Simulation summary

When I-Cu2WS4 (I-42m) is calculated with r2SCAN, the first-step gravimetric O2 capacity is 10.9 %.